Simulation summary

Compound; Space group; Functional; Shear modulus [GPa]; Young's modulus [GPa]; Poisson ratio; Density [g/cm³]; Hydrostatic bulk modulus [GPa]; Universal anisotropy index
Sc3CoIn2; P4/mmm, no. 123; r²SCAN; 45.3; 115; 0.26; 5.81; 80.5; 1.3